DFT results

Q: What does r2SCAN give for intermetallic BaZnAl3 [I4mm, No. 107]?
A: The mean interband ε2 from 800 to 2500 nm is 26.

Q: What does r2SCAN give for YRhBi [P-62m]?
A: The mean interband ε2 from 800 to 2500 nm is 25.